Crystal, Space group, Method, Remark, Result
Cu2VAlO4, "P-3m1, #164", PBEsol, -, total spin moment 0.25 μB per formula unit
Nb4Si, "P2_1/m, #11", PBEsol, -, total magnetic moment 0.00 μB per formula unit
Mn2Ni4AlSb, "P4/mmm, #123", r2SCAN, -, net magnetisation 8.68 μB per formula unit
BiScO2(OH)2, "Cm, #8", r²SCAN+D4, -, total magnetic moment 0.00 μB/formula unit
Mg2CoNiIr2, "Cmcm, #63", r2SCAN, -, total magnetic moment 0.00 μB per formula unit
FeVMoO7, "P-1, #2", r²SCANh, -, magnetic moment 0.00 μB/formula unit
Zr6MnTe2, "P-62m, #189", r²SCAN+rVV10, -, total spin moment 2.28 μB/formula unit
alpha-PbF2, "Pnma, #62", PBE, -, net moment 0.00 μB/formula unit
HgZn3Te4, I-42m, r2SCAN, -, magnetic moment per formula unit 0.00 μB
CsCuTe4, "Pnnm, #58", r²SCAN+rVV10, -, net moment 0.00 μB/formula unit
LiSn2Te3, "P4/mmm, #123", r2SCAN, -, magnetic moment 0.00 μB per formula unit
alpha-BiNbO4, -, HSE06+D3, -, total magnetic moment 0.00 μB/formula unit
SrCaSi2N4, "I-4, #82", r2SCAN, -, total magnetic moment 0.00 μB per formula unit
MoMnSi, "Cmcm, #63", r2SCAN, -, net moment 0.00 μB/formula unit
CsZnCl3, "Amm2, #38", r²SCAN+rVV10, -, net moment per formula unit 0.00 μB
Pd7Se2, P21/c, r2SCAN, -, total magnetic moment per formula unit 0.00 μB
Ho6ReO12, P21/c, r2SCAN, 4f moments left out; the magnetic order is undecided, magnetic moment 1.00 μB/formula unit
Rh5Ni4, C2/m, PBEsol, doubtful; another spin order may be lower, total magnetic moment per formula unit 2.27 μB
NiAl5, I4/mcm, r2SCAN, -, magnetic moment 0.00 μB per formula unit
PtGe2, "P2_1/c, #14", r2SCAN, -, magnetic moment per formula unit 0.00 μB
Sr2CaGaO, "P4/mmm, #123", r²SCAN+rVV10, -, net moment 0.00 μB/formula unit
RuRhFe2P4, "Pm, #6", r2SCAN, doubtful; another spin order may be lower, net magnetisation 0.66 μB per formula unit
BaCa2V2O7, "Cmcm, #63", r2SCAN, -, total magnetic moment 0.00 μB/formula unit
Pd2S, "P4_12_12, #92", r²SCAN+rVV10, -, magnetic moment per formula unit 0.00 μB